Formula & Symmetry & Case & Theory & Remark & Result \\
\hline
Li3AlN2 & Ia-3 & interstitial Al & r2SCAN with HSE06 band edges & further charges may be stable & no. of unpaired electrons for defect charge +3 0.00; no. of unpaired electrons for defect charge +2 1; no. of unpaired electrons for defect charge +1 0.00 \\
orthorhombic CsHoCdTe$_3$ & Cmcm, #63 & Cs on the Cd site & r2SCAN+rVV10 with HSE06 band edges & - & no. of unpaired electrons for defect charge +1 0.00; no. of unpaired electrons for defect charge 0 1; no. of unpaired electrons for defect charge -1 0.00 \\
gamma-GaSe & - & F atom occupying a Se lattice site, site 3a at 0 0 0.29 & r2SCAN+rVV10 with HSE06 band edges & - & no. of unpaired electrons for defect charge +1 0.00; no. of unpaired electrons for defect charge 0 1; no. of unpaired electrons for defect charge -1 0.00 \\
Ca2SnO4 & Imma & Cl on O's site, site 8h at 0 0.04 0.25 & r2SCAN with HSE06 band edges & - & no. of unpaired electrons for defect charge +1 0.00; no. of unpaired electrons for defect charge 0 1; no. of unpaired electrons for defect charge -1 0.00 \\
tetragonal SiS$_2$ & I$\bar{4}$2d, #122 & N atom occupying a S lattice site & r2SCAN with HSE06 band edges & - & no. of unpaired electrons for defect charge 0 1; no. of unpaired electrons for defect charge -1 0.00 \\
2H-SnS$_2$ & P$\bar{3}$m1, #164 & N atom occupying a S lattice site & r2SCAN+rVV10 with HSE06 band edges & further charges may be stable & no. of unpaired electrons for defect charge +3 0.00; no. of unpaired electrons for defect charge 0 1; no. of unpaired electrons for defect charge -1 0.00 \\
tetragonal AgMg$_2$InSe$_4$ & I$\bar{4}$2m, #121 & Sn atom occupying an In lattice site & r2SCAN+rVV10 with HSE06 band edges & further charges may be stable & no. of unpaired electrons for defect charge +1 0.00; no. of unpaired electrons for defect charge 0 1 \\
monoclinic C$_{22}$H$_{14}$ & P2$_1$, #4 & Al atom occupying a C lattice site, site 2a at 0.45 0.62 0.85 & r2SCAN+rVV10 with HSE06 band edges & - & no. of unpaired electrons for defect charge +1 0.00; no. of unpaired electrons for defect charge 0 1; no. of unpaired electrons for defect charge -1 0.00 \\